Calculated properties

At the r2SCAN+rVV10 and r2SCAN level, WOCl4 (I4) shows a strongest infrared line of 820 cm-1, a strongest infrared line's intensity of 1809 km/mol, a total infrared intensity of 2794 km/mol and a highest polar longitudinal frequency of 919 cm-1.
According to r²SCAN, thorium nitride fluoride (ThNF) (R-3m) has a strongest infrared line of 405 cm-1, a strongest infrared line's intensity of 1808 km/mol, a total infrared intensity of 3184 km/mol and a highest polar longitudinal frequency of 629 cm-1.
According to r2SCAN+U and HSE06, MnHfAs2O8 (I-4m2) has a strongest infrared line of 783 cm-1, a strongest infrared line's intensity of 3225 km/mol, a total infrared intensity of 8651 km/mol and a highest polar longitudinal frequency of 941 cm-1.
At the r²SCAN level, Hf3Sr4O10 (I4/mmm) shows a strongest infrared line of 597 cm-1, a strongest infrared line's intensity of 4878 km/mol, a total infrared intensity of 17908 km/mol and a highest polar longitudinal frequency of 754 cm-1.
According to r²SCAN, PdB2O4 (I-42d) has a strongest infrared line of 973 cm-1, a strongest infrared line's intensity of 1117 km/mol, a total infrared intensity of 6370 km/mol and a highest polar longitudinal frequency of 1181 cm-1.
At the r²SCAN level, zinc hexafluorosilicate (ZnSiF6) (R-3) shows a strongest infrared line of 701 cm-1, a strongest infrared line's intensity of 1332 km/mol, a total infrared intensity of 2834 km/mol and a highest polar longitudinal frequency of 850 cm-1.
According to r²SCAN, In2Mo3O12 (Pbcn) has a strongest infrared line of 871 cm-1, a strongest infrared line's intensity of 2902 km/mol, a total infrared intensity of 13280 km/mol and a highest polar longitudinal frequency of 1009 cm-1.
According to r2SCAN+rVV10 and r2SCAN, MoWTe2Se2 (P-6m2) has a strongest infrared line of 242 cm-1, a strongest infrared line's intensity of 295 km/mol, a total infrared intensity of 335 km/mol and a highest polar longitudinal frequency of 297 cm-1.
According to r2SCAN+rVV10 and r2SCAN, Al4InSb5 (Imm2) has a strongest infrared line of 311 cm-1, a strongest infrared line's intensity of 631 km/mol, a total infrared intensity of 2068 km/mol and a highest polar longitudinal frequency of 330 cm-1.
At the r2SCAN+rVV10 and r2SCAN level, AgLaSrTe3 (Cmcm) shows a strongest infrared line of 121 cm-1, a strongest infrared line's intensity of 215 km/mol, a total infrared intensity of 1035 km/mol and a highest polar longitudinal frequency of 164 cm-1.
According to r2SCAN+U and HSE06, Co2TiO4 (Imma) has a strongest infrared line of 262 cm-1, a strongest infrared line's intensity of 1707 km/mol, a total infrared intensity of 7141 km/mol and a highest polar longitudinal frequency of 736 cm-1.
According to r²SCAN, Bi2PrO4Br (P4/mmm) has a strongest infrared line of 261 cm-1, a strongest infrared line's intensity of 5118 km/mol, a total infrared intensity of 7432 km/mol and a highest polar longitudinal frequency of 521 cm-1.
At the r2SCAN and HSE06 level, Eu2H3Br (P-3m1) shows a strongest infrared line of 492 cm-1, a strongest infrared line's intensity of 7295 km/mol, a total infrared intensity of 10859 km/mol and a highest polar longitudinal frequency of 1101 cm-1.
According to r2SCAN+U and HSE06, SrFeTiP3O12 (R3c) has a strongest infrared line of 928 cm-1, a strongest infrared line's intensity of 3161 km/mol, a total infrared intensity of 22271 km/mol and a highest polar longitudinal frequency of 1243 cm-1.
According to r²SCAN, monoclinic ErLiO2 has a strongest infrared line of 285 cm-1, a strongest infrared line's intensity of 604 km/mol, a total infrared intensity of 2801 km/mol and a highest polar longitudinal frequency of 707 cm-1.
According to r2SCAN+U and HSE06, Fe5O4F8 (Cmmm) has a strongest infrared line of 588 cm-1, a strongest infrared line's intensity of 3308 km/mol, a total infrared intensity of 11311 km/mol and a highest polar longitudinal frequency of 749 cm-1.
According to r2SCAN+U and HSE06, ZnMn2O4 (I41/amd) has a strongest infrared line of 505 cm-1, a strongest infrared line's intensity of 2635 km/mol, a total infrared intensity of 4568 km/mol and a highest polar longitudinal frequency of 727 cm-1.
At the r2SCAN+rVV10 and r2SCAN level, Ag2Ba3Te4 (C2/m) shows a strongest infrared line of 96 cm-1, a strongest infrared line's intensity of 258 km/mol, a total infrared intensity of 1147 km/mol and a highest polar longitudinal frequency of 150 cm-1.
According to r²SCAN, Nb2BaF12 (P1) has a strongest infrared line of 622 cm-1, a strongest infrared line's intensity of 546 km/mol, a total infrared intensity of 4694 km/mol and a highest polar longitudinal frequency of 730 cm-1.
At the r2SCAN+U and HSE06 level, NiGd2BaO5 (Immm) shows a strongest infrared line of 302 cm-1, a strongest infrared line's intensity of 1643 km/mol, a total infrared intensity of 6659 km/mol and a highest polar longitudinal frequency of 769 cm-1.
At the r2SCAN+U and HSE06 level, Ba2LaFeO6 (Fm-3m) shows a strongest infrared line of 496 cm-1, a strongest infrared line's intensity of 7145 km/mol, a total infrared intensity of 12973 km/mol and a highest polar longitudinal frequency of 663 cm-1.
At the r2SCAN and HSE06 level, HfCrAgS4 (Imma) shows a strongest infrared line of 155 cm-1, a strongest infrared line's intensity of 472 km/mol, a total infrared intensity of 2877 km/mol and a highest polar longitudinal frequency of 368 cm-1.
According to r2SCAN+U and HSE06, Cr2CaBa2O6 (I4/mmm) has a strongest infrared line of 331 cm-1, a strongest infrared line's intensity of 3953 km/mol, a total infrared intensity of 10229 km/mol and a highest polar longitudinal frequency of 663 cm-1.
According to r²SCAN, Na3AuS2 (R-3c) has a strongest infrared line of 204 cm-1, a strongest infrared line's intensity of 385 km/mol, a total infrared intensity of 1072 km/mol and a highest polar longitudinal frequency of 380 cm-1.
According to r²SCAN, Mg5CdS6 (C2/m) has a strongest infrared line of 222 cm-1, a strongest infrared line's intensity of 1998 km/mol, a total infrared intensity of 6687 km/mol and a highest polar longitudinal frequency of 391 cm-1.
At the r²SCAN level, SnIn2MgO6 (R3) shows a strongest infrared line of 458 cm-1, a strongest infrared line's intensity of 2096 km/mol, a total infrared intensity of 6660 km/mol and a highest polar longitudinal frequency of 659 cm-1.